compound	symmetry	case	theory	remark	result
Sc6NiRh	I4/mmm	-	r²SCAN	-	resistivity times mean free path along worst axis 25.2 ×10⁻¹⁶ Ω m²; spin polarisation of current 8 %
GaAl2SnSe6	C2/c	-	r2SCAN+rVV10 shifted to the HSE06 gap	-	calculated onset above band gap 0.16 eV; onset of direct absorption at 10 per μm 0.69 eV; direct absorption at 589 nm 8.1 per μm; efficiency of an ideal solar cell 0.5 μm thick by direct absorption 6.8 %
YAlTeO6	P-31c	oxygen vacancy defect (Vac_O)	HSE06	further charges may be stable	transition level above valence band (+2/+1) 2.24 eV; transition level below conduction band (+2/+1) 3.39 eV; transition level above valence band (+1/0) 2.37 eV; transition level below conduction band (+1/0) 3.27 eV
Ni3VSe3S	R3m	-	r²SCAN	metallic, and in good metals electrons carry most of the heat	bulk over shear modulus 1.98; longitudinal sound speed 3.82 km/s; transverse sound speed 2.10 km/s; mean sound speed 2.34 km/s; Debye temperature 259 K; minimum lattice thermal conductivity 0.62 W/(m K)
CaZn17Al	R3m	-	r²SCAN	-	wavelength (dip in reflectance) 720 nm; reflectance (dip in reflectance) 74 %
Sc2AlCrO6	R3	-	r2SCAN+U	-	shear modulus 103 GPa; Young's modulus 264 GPa; Poisson ratio 0.28; density 4.32 g/cm³; hydrostatic bulk modulus 197 GPa; universal anisotropy index 0.18
LaFe2Al5	Immm	-	r²SCAN	-	shear modulus 56.1 GPa; Young's modulus 138 GPa; Poisson ratio 0.23; density 4.55 g/cm³; hydrostatic bulk modulus 83.7 GPa; universal anisotropy index 0.19
Si4Se9	P21	-	r2SCAN+rVV10	-	density 3.76 g/cm³; cohesive energy 3.77 eV/atom
TlSn2Br5	I4/mcm	-	r2SCAN+rVV10	-	electron density of states mass 1.2 m_e; effective density of conduction states at 300 K 3.4e+19 per cm³; distance to the next conduction band 0.45 eV; hole mass 1.6 m_e; hole density of states mass 5.4 m_e; effective density of valence states at 300 K 3.2e+20 per cm³
KAs4O6Br	P6/mmm	electron transport	HSE06 + SOC	-	Seebeck coefficient at 300 K (doping 1e+18 per cm³) -594 μV/K; Seebeck coefficient at 300 K (doping 1e+19 per cm³) -397 μV/K; Seebeck coefficient at 300 K (doping 1e+20 per cm³) -212 μV/K; Seebeck coefficient at 300 K (doping 1e+21 per cm³) -80 μV/K
CsNaHfS3	Cmcm	-	r2SCAN+rVV10	-	electrons per atom (filled shells, Cs 5p) 6.0; band centre from the valence band top (filled shells, Cs 5p) -7.49 eV; electrons per atom (filled shells, Hf 5d) 2.7; electrons per atom (filled shells, S 3p) 4.9; band centre from the valence band top (filled shells, S 3p) -1.59 eV
NaMgNiAtO6	P312	-	r2SCAN+U	-	electron effective mass 0.88 electron masses
BaCuCrS3	P21/m	-	r²SCAN	-	energy above hull 9 meV/atom; cohesive energy 4.37 eV/atom; density 4.71 g/cm³
Al4GeS4	Pa-3	-	HSE06	-	calculated band gap 3.5 eV
Al9Sb7Te3	Cm	non-spin-polarized	r2SCAN+rVV10	-	density 4.13 g/cm³; cohesive energy 3.49 eV/atom
Sc4ZrRh5	P4/mmm	-	r²SCAN	-	wavelength (dip in reflectance) 410 nm; reflectance (dip in reflectance) 30 %